Cd2SeTe in P3m1; Stillinger-Weber (force field); cell volume (4 atoms) 122.9 Å³; volume per atom 30.73 Å³
orthorhombic KAgPo in Pnma; r2SCAN+rVV10; unit cell volume 365.2 Å³; number of atoms in the cell 12
tetragonal TlHgInTe$_4$ in I$\bar{4}$; r2SCAN+rVV10; cell volume 495.6 Å³; number of atoms in the cell 14; volume per atom 35.40 Å³
trigonal Pb$_5$SnSe$_6$ in P$\bar{3}$m1; PET-MAD-S 1.6 (machine-learned potential); unit cell volume (12 atoms) 351.2 Å³